At the r²SCAN+U level, DyNi(SO4)(OH)3 (space group Pnma) shows an rms displacement of H along the a axis at 298 K of 0.167 Å, a √⟨u_b²⟩ of H at 298 K of 0.137 Å, a H c-axis RMS displacement at 298 K of 0.147 Å, an rms displacement of S along the a axis at 298 K of 0.068 Å, a √⟨u_b²⟩ of S at 298 K of 0.085 Å and a S c-axis RMS displacement at 298 K of 0.075 Å.
At the r²SCAN+U level, SrMnSbO6 (space group P312) shows an O c-axis RMS displacement at 298 K of 0.105 Å and a r.m.s. amplitude of thermal vibration of O transverse to the c-axis at T = 298 K of 0.099 Å.